According to r²SCAN+rVV10, monoclinic IMoS in C2/m has a unit cell volume of 1134 Å³ and a number of formula units Z of 12.
According to r²SCAN, tetragonal NbW2 in I4/mmm has a cell volume V of 99.05 Å³ and a number of formula units Z of 2.
According to r²SCAN+rVV10, trigonal Bi4NaS7 in P-3m1 has a volume of the unit cell of 300.5 Å³, a number of atoms in the cell of 12 and a volume per atom of 25.04 Å³.
At the GGA-PBE level, Ta2O5 in Pmmn shows a cell volume V of 197.9 Å³ and a number of formula units Z of 2.
At the r²SCAN0 level, monoclinic Ba7Br48Ca16Cd in Cm shows a unit-cell volume of 5298 Å³ and a number of formula units Z of 2.
According to GGA-PBE, δ-dinickel silicide has a unit cell volume of 132.5 Å³ and a number of atoms in the cell of 12.
At the GGA-PBEsol level, tetragonal FeTa7 in I4/mmm shows a cell volume of 266.4 Å³ and a number of formula units Z of 2.
At the r²SCAN+SOC level, orthorhombic MoTiZn2Zr2 in Cmmm shows a volume of the unit cell (12 atoms) of 209.8 Å³.
At the GGA-PBEsol level, monoclinic copper germanium sulphide in Cc shows a cell volume V of 430.6 Å³ and a number of formula units Z of 4.
At the SevenNet-0 (machine-learned potential) level, tetragonal MgPdSi2Sr in I-4m2 shows a unit-cell volume of 202.6 Å³, a number of formula units Z of 2 and a volume per atom of 20.26 Å³.
According to rev-vdW-DF2, monoclinic Se3TeTiV in Cm has a unit cell volume of 265.7 Å³ and a number of formula units Z of 2.
According to GGA-PBE, tetragonal BMn5Pd15 in P4mm has a volume of the conventional unit cell of 313.9 Å³, a number of formula units Z of 1 and a volume per atom of 14.95 Å³.
At the PBE+D3 level, nitratine (nitrate of soda) in R-3c shows a unit cell volume (hexagonal axes, Z = 6) of 379.0 Å³.
According to r²SCAN+D3(BJ), monoclinic Br3IPt in C2/m has a unit cell volume (20 atoms) of 565.2 Å³.
According to r²SCAN+rVV10, Si2H6Te in P21 has a conventional cell volume of 285.7 Å³ and a number of formula units Z of 2.
According to optB88-vdW, trigonal NbSe8Sn2Ti in P3m1 has a unit cell volume (12 atoms) of 303.1 Å³ and a volume per atom of 25.26 Å³.